r2SCAN gives SrCrPu2N4 (Cmcm) a formation energy relative to the convex hull of 70 meV atom⁻¹, a cohesive energy of the solid of 5.09 eV atom⁻¹, a DOS(E_F) of 0.39 per eV per atom, a Sommerfeld parameter γ from the bare DOS at E_F of 7.28 mJ/(mol K²), a ρ_calc of 9.29 g cm⁻³ and a formation energy with SOC of -1.249 eV atom⁻¹.
r2SCAN gives monoclinic Ti4NbN5 (C2/m) a formation energy relative to the convex hull of 42 meV atom⁻¹, a cohesive energy of the solid of 6.69 eV atom⁻¹, a DOS(E_F) of 0.41 per eV per atom, a Sommerfeld parameter γ from the bare DOS at E_F of 9.7 mJ/(mol K²) and a ρ_calc of 6.04 g cm⁻³.